{"formula": "ZnTe", "sg": "F-43m", "xc": "PBEsol+D3(BJ)", "unit cell volume (8 atoms) [Å³]": 213.9}
{"formula": "Sc3Co2Sn7", "sg": "Cmmm", "xc": "r2SCAN", "unit cell volume [Å³]": 521.0, "number of formula units Z": 2}
{"formula": "zirconium germanate (ZrGeO4)", "sg": "Pmn21, No. 31", "xc": "PBEsol", "remark": "doubtful", "unit cell volume [Å³]": 216.6, "number of formula units Z": 2}
{"formula": "Co1 Rh1 Sc1 Si2", "sg": "I-4m2, No. 119", "xc": "SevenNet-l3i5 (machine-learned potential)", "unit cell volume [Å³]": 147.7, "number of formula units Z": 2, "volume per atom [Å³]": 14.77}
{"formula": "Cd1 K1 Rb1 S2", "sg": "I-4m2, No. 119", "xc": "rSCAN", "unit cell volume [Å³]": 305.0, "number of atoms in the cell": 10}
{"formula": "PZT 50/50 (Pb2ZrTiO6)", "sg": "Amm2, No. 38", "xc": "PW91", "unit cell volume (20 atoms) [Å³]": 284.2}
{"formula": "Nb3 Ta1 Ti2", "sg": "Cmmm, No. 65", "xc": "HSE06", "unit cell volume [Å³]": 211.7, "number of formula units Z": 2}
{"formula": "Mo2 O1 P2", "sg": "R-3m, No. 166", "xc": "PBEsol", "unit cell volume (hexagonal axes) [Å³]": 265.6, "number of formula units Z": 3}
{"formula": "SrMgTaN3", "sg": "Cmcm", "xc": "r2SCAN", "unit cell volume (24 atoms) [Å³]": 335.8, "volume per atom [Å³]": 13.99}
{"formula": "S4 Te2 V1 Zr2", "sg": "Cm, No. 8", "xc": "r2SCAN+D3(BJ)", "unit cell volume (18 atoms) [Å³]": 446.5, "volume per atom [Å³]": 24.80}
{"formula": "Ba2 O1 S3 Sn1", "sg": "Ama2, No. 40", "xc": "r2SCAN+rVV10", "unit cell volume (Z = 4) [Å³]": 751.2}
{"formula": "thorium(IV) nitride (Th3N4)", "sg": "R-3m, No. 166", "xc": "HSE06", "unit cell volume (hexagonal axes, Z = 3) [Å³]": 352.6}
{"formula": "Nb8 V1", "sg": "I4/mmm, No. 139", "xc": "PET-OMat-S (machine-learned potential)", "unit cell volume (Z = 2) [Å³]": 320.5}
{"formula": "zirconium titanate (ZrTiO4)", "sg": "Pc, No. 7", "xc": "MACE-MPA-0 (machine-learned potential)", "unit cell volume (12 atoms) [Å³]": 136.5}
{"formula": "Al2 Ga1 In1 P4", "sg": "R3m, No. 160", "xc": "r2SCAN", "unit cell volume (hexagonal axes) [Å³]": 520.0, "number of formula units Z": 3, "volume per atom [Å³]": 21.67}
{"formula": "Ca2 Cd3 Se5", "sg": "I-4m2, No. 119", "xc": "r2SCAN+rVV10", "unit cell volume [Å³]": 617.2, "number of formula units Z": 2}
{"formula": "Al1 Sb2 Ti6", "sg": "P-62m, No. 189", "xc": "r2SCAN", "unit cell volume [Å³]": 165.0, "number of atoms in the cell": 9}
{"formula": "InGaBi2", "sg": "P3m1", "xc": "PBEsol", "unit cell volume [Å³]": 139.0, "number of atoms in the cell": 4, "volume per atom [Å³]": 34.75}
{"formula": "LuZrRu6B", "sg": "F-43m", "xc": "r2SCAN", "unit cell volume [Å³]": 524.5, "number of atoms in the cell": 36, "volume per atom [Å³]": 14.57}
{"formula": "Co1 Ge6 Ir3 Rh2 Sr3", "sg": "F222, No. 22", "xc": "MACE-MPA-0 (machine-learned potential)", "unit cell volume [Å³]": 1167, "number of formula units Z": 4}
{"formula": "MnCdGe2As4", "sg": "I-4", "xc": "PBEsol", "unit cell volume [Å³]": 382.6, "number of formula units Z": 2}
{"formula": "HfFe4Pd", "sg": "F-43m", "xc": "HSE06", "unit cell volume [Å³]": 343.2, "number of atoms in the cell": 24}
{"formula": "C1 Hf1 N1 Zr1", "sg": "P4/mmm, No. 123", "xc": "SevenNet-0 (machine-learned potential)", "unit cell volume [Å³]": 49.79, "number of formula units Z": 1}
{"formula": "Hf1 Se5 W1", "sg": "I4mm, No. 107", "xc": "PET-OMat-S (machine-learned potential)", "unit cell volume (14 atoms) [Å³]": 571.1}
{"formula": "Ba2 O6 Re1 Sm1", "sg": "Fm-3m, No. 225", "xc": "r2SCAN", "unit cell volume (40 atoms) [Å³]": 610.4, "volume per atom [Å³]": 15.26}
{"formula": "Hg2 P2 Yb1", "sg": "P-3m1, No. 164", "xc": "mBEEF", "unit cell volume (Z = 1) [Å³]": 111.6}
{"formula": "Bi1 In2 Ni4 Sb1 Ti4", "sg": "I-4, No. 82", "xc": "SOGGA11", "unit cell volume [Å³]": 448.1, "number of atoms in the cell": 24, "volume per atom [Å³]": 18.67}
{"formula": "Ba1 La2 O6 Ti1", "sg": "C2/m, No. 12", "xc": "r2SCAN+D3(BJ)-ATM", "unit cell volume (Z = 2) [Å³]": 308.0, "volume per atom [Å³]": 15.40}
{"formula": "HfCrSi2C4", "sg": "P3m1", "xc": "rMS-RPBEl", "unit cell volume (Z = 1) [Å³]": 96.65}
{"formula": "As1 Ga2 N1", "sg": "P-4m2, No. 115", "xc": "PBEsol", "unit cell volume (4 atoms) [Å³]": 65.61, "volume per atom [Å³]": 16.40}
{"formula": "Ge64 Ti1", "sg": "P-43m, No. 215", "xc": "r2SCAN", "unit cell volume [Å³]": 1480, "number of formula units Z": 1}
{"formula": "As2 O2 Sr2 Zn3", "sg": "I4/mmm, No. 139", "xc": "HSE06", "unit cell volume [Å³]": 320.0, "number of formula units Z": 2}